Simulation summary

r²SCAN run on Ni₂Pd₉Zn intermetallic (space group P4/mmm) finished: field gradient Vzz (Ni) = 1.95 ×10²¹ V/m², field gradient's asymmetry (Ni) = 0.00, quadrupole coupling size (Ni) = 7.64 MHz, highest NQR line (Ni) = 3.82 MHz, field gradient Vzz (Zn) = 0.03 ×10²¹ V/m²
r2SCAN with HSE06 band edges run on La₄SiO₈ (space group Pnma), Cr on the La site (Cr_La), Wyckoff position 4c at (0.01, 0.25, 0.01) finished: emission width at 300 K (electron capture at charge +1) = 0.81 eV
r2SCAN+U shifted to the HSE06 gap run on gadolinium chromium iridium oxide GdCrIrO₆ (space group P3̄1c) finished: calculated onset above band gap = 0.42 eV, onset of direct absorption at 10 per μm = 1.37 eV, direct absorption at 589 nm = 29 per μm, efficiency of an ideal solar cell 0.5 μm thick by direct absorption = 20.8 %
HSE06, as a correction to r2SCAN+rVV10 run on LiUO2(BO3) (space group P21/c), (100) surface finished: surface ionisation energy by HSE06 = 8.50 eV, surface electron affinity by HSE06 = 4.52 eV
r²SCAN run on calcium molybdenum nitride Ca₅Mo₂N₇ (space group P1̄) finished: static dielectric constant = 13.9
Meep, on r2SCAN with the gap of HSE06 run on Sn3WO6 (space group P21/m) finished: wire grid's extinction ratio at 193 nm = 40.9 dB, wire grid's transmittance at 193 nm = 27 %
r2SCAN+rVV10 shifted to the HSE06 gap run on rubidium indium iodide RbInI₂ (space group R3̄m) finished: refractive index at 589 nm (across c) = 2.18, refractive index at 589 nm (along c) = 2.15
r2SCAN+rVV10 run on cesium bismuth copper chloride CsBiCuCl₆ (space group C2) finished: site moments (Cu) = 0.59 μB